Simulation summary

Crystal	Symmetry	Method	Remark	Result
GeSi2As3	C2/m	r²SCAN + spin-orbit coupling	The undoped crystal's own electrons and holes change the coefficient by 10 μV/K or more up to 10¹⁸ per cm³ at 900 K, and the second set's often at heavier doping and lower temperature too. Those values hang on the gap, and on giving electrons and holes the same relaxation time. r2SCAN usually makes a gap too narrow. HSE06 gives these bands a gap of 1.24 eV	undoped conductivity over relaxation time (600 K) 0.0014 ×10¹⁸ per Ω m s; undoped conductivity over relaxation time (900 K) 0.044 ×10¹⁸ per Ω m s
CaCuSb	P63/mmc	HSE06 + spin-orbit coupling	-	undoped conductivity over relaxation time (300 K) 0.32 ×10¹⁸ per Ω m s; undoped conductivity over relaxation time (600 K) 2.2 ×10¹⁸ per Ω m s; undoped conductivity over relaxation time (900 K) 5.1 ×10¹⁸ per Ω m s